| formula | space group | functional | result |
|---|---|---|---|
| La2Zn2GeSn | Amm2 | MACE-MPA-0 (machine-learned potential) | unit cell volume (12 atoms) 300.6 Å³ |
| antifluorite lithium oxide | - | PET-MAD (a learned potential that was trained on r2SCAN), at its own relaxed structure and not DFT's | unit cell volume 95.64 Å³; number of formula units Z 4; volume per atom 7.970 Å³ |